CrO3 (Cm) | r2SCAN+rVV10 | unit cell volume (24 atoms) 302.2 Å³
thortveitite-type Mn2P2O7 | r2SCANh | conventional cell volume (22 atoms) 251.0 Å³
Pt8La2CaSr (C2/m) | hybrid DFT (HSE06) | volume of the conventional unit cell (24 atoms) 547.2 Å³ | volume per atom 22.80 Å³
AlRb2CsSb2 (Ibam) | r2SCAN+rVV10 | cell volume (24 atoms) 1005 Å³
WSn2MgO6 (R3) | DFT (r2SCAN) (remark: doubtful) | volume of the unit cell (hexagonal axes, 30 atoms) 395.2 Å³
FeWN2 (P63/mmc) | DFT (r2SCAN) | unit-cell volume 78.32 Å³ | number of atoms in the cell 8
AlB2-type ZrB2 | DFT-PBE | unit-cell volume 30.85 Å³ | number of atoms in the cell 3
Al3InAs4 (Amm2) | BEEF-vdW | unit cell volume 402.6 Å³ | number of formula units Z 2
NdAlSi2 (P-3m1) | GAM | unit-cell volume 161.0 Å³ | number of atoms in the cell 8
Ra2CuUS5 (Cmc21) | r2SCAN+rVV10 | conventional cell volume (Z = 4) 964.4 Å³
cubic WNiSr2O6 (Fm-3m) | PET-OMat-S (machine-learned potential) | cell volume V 512.9 Å³ | number of atoms in the cell 40
V5Al2 (C2/m) | DFT (r2SCAN) | volume of the unit cell 194.0 Å³ | number of formula units Z 2
NiTiZr2 (P4/mmm) | DFT (LDA) | unit cell volume (Z = 1) 68.04 Å³ | volume per atom 17.01 Å³
Al3N2Sb (P3m1) | hybrid DFT (HSE06) | volume of the conventional unit cell (Z = 2) 182.9 Å³
AlB2-type Ga2Ca (P6/mmm) | DFT (r2SCAN) | unit-cell volume 68.49 Å³ | number of atoms in the cell 3
Y2Ir3Si5 (Ibam) | DFT (r2SCAN) | cell volume 660.0 Å³ | number of atoms in the cell 40
AlAu2Ag6 (Immm) | PET-OMAD-S (machine-learned potential) | unit cell volume 296.6 Å³ | number of atoms in the cell 18
NaInTe2 (R-3m) | PET-OMat-S (machine-learned potential) | volume of the unit cell (hexagonal axes) 375.2 Å³ | number of formula units Z 3
TlNa2KBr3Cl (Pm) | hybrid DFT (HSE06) | cell volume V (8 atoms) 248.1 Å³
AlGaSc2O6 (Cm) | MACE-MPA-0 (machine-learned potential) | volume of the conventional unit cell 227.1 Å³ | number of formula units Z 2
BiGaAl2O6 (C2/c) | DFT (r2SCAN) | unit-cell volume 503.2 Å³ | number of formula units Z 4 | volume per atom 12.58 Å³
MoTi4C4N (R-3m) | r2SCAN+rVV10 | unit-cell volume (hexagonal axes) 298.8 Å³ | number of atoms in the cell 30
Tl3CO3F (P63/m) | DFT (LDA) | cell volume V (Z = 2) 266.5 Å³
Ag5Ni3 (Amm2) | DFT-PBEsol | unit-cell volume (16 atoms) 229.2 Å³